We ran r²SCAN on NaLi<sub>2</sub>TcO<sub>4</sub> (sodium lithium technetium oxide) (space group I-42m) and found that its electron effective mass in the ab plane is 6.9 m₀ and its conduction-band effective mass along c is 17 m₀. When HfNiRh2 (space group P4/mmm) is calculated with r²SCAN, the heat of formation is -0.69 eV/atom. We ran r²SCAN on Ra<sub>3</sub>Sr<sub>3</sub>Te<sub>2</sub>O<sub>4</sub> (space group P-1) and found that its minimum optical phonon frequency ω<sub>min</sub> at the Γ point (imaginary modes negative) is 30.40 cm-1, its ε<sub>∞</sub> (isotropic average) is 4.277 and its directionally averaged long-wavelength refractive index is 2.068. When AgCuGa<sub>2</sub>O<sub>4</sub> (silver copper gallium oxide) (space group P-6m2) (-1.2% biaxial strain parallel to (0001)) is calculated with GLLB-SC, the theoretical VBM–CBM gap is 1.43 eV.